Task: estimate the r²SCAN result for WNiP₂ (space group No. 194).
Answer: density of states at the Fermi level with spin-orbit coupling 0.24 per eV per atom and E_coh with spin-orbit coupling 5.22 eV atom⁻¹

Q: What does r²SCAN+rVV10 give for Ta₂VS₆ (space group No. 12)?
A: The density of states at the Fermi level with spin-orbit coupling is 0.28 per eV per atom and the E_coh with spin-orbit coupling is 5.52 eV atom⁻¹.

Task: estimate the r²SCAN result for Ni₅Rh₅Pt₂ (space group No. 12).
Answer: density of states at the Fermi level with spin-orbit coupling 1.06 per eV per atom and E_coh with spin-orbit coupling 4.96 eV atom⁻¹

Task: estimate the r²SCAN result for plutonium hexaboride (PuB₆) (space group No. 221).
Answer: density of states at the Fermi level with spin-orbit coupling 0.21 per eV per atom

Task: estimate the r²SCAN result for Y₃Au₃Ga₈ (space group No. 12).
Answer: density of states at the Fermi level with spin-orbit coupling 0.36 per eV per atom

Q: What does r²SCAN+rVV10 give for InCr₂Te₄ (space group No. 227)?
A: The density of states at the Fermi level with spin-orbit coupling is 0.34 per eV per atom.

Task: estimate the r²SCAN result for CoRhSn₄ (space group No. 140).
Answer: density of states at the Fermi level with spin-orbit coupling 0.36 per eV per atom

Task: estimate the r²SCAN result for Pd6GeSb2 (space group P-62m).
Answer: density of states at the Fermi level with spin-orbit coupling 0.47 per eV per atom

Q: What does r²SCAN give for RhInBi (space group F-43m)?
A: The density of states at the Fermi level with spin-orbit coupling is 0.41 per eV per atom.

Task: estimate the r²SCAN result for Zr₂Ir₂Zn (space group No. 71).
Answer: density of states at the Fermi level with spin-orbit coupling 0.83 per eV per atom and E_coh with spin-orbit coupling 5.88 eV atom⁻¹

Task: estimate the r²SCAN result for La2Pt3Zn4Ga (space group P-4m2).
Answer: density of states at the Fermi level with spin-orbit coupling 0.48 per eV per atom

Task: estimate the r²SCAN result for double perovskite Sr₂MgReO₆.
Answer: density of states at the Fermi level with spin-orbit coupling 0.30 per eV per atom

Q: What does r²SCAN give for Sc₃IrIn₂ (space group No. 65)?
A: The density of states at the Fermi level with spin-orbit coupling is 0.50 per eV per atom.

Task: estimate the r²SCAN+rVV10 result for vanadium antimonide (VSb) (space group No. 51).
Answer: density of states at the Fermi level with spin-orbit coupling 0.62 per eV per atom

Q: What does r²SCAN give for Ni₂IrB (space group No. 63)?
A: The density of states at the Fermi level with spin-orbit coupling is 0.87 per eV per atom and the E_coh with spin-orbit coupling is 5.61 eV atom⁻¹.

Q: What does r²SCAN give for La2NpZrN4 (space group P2/m)?
A: The density of states at the Fermi level with spin-orbit coupling is 0.41 per eV per atom.